Simulation summary

[HSE] Ga0.75B0.25N (P63mc), chemically disordered alloy: calculated electronic band gap = 3.63 eV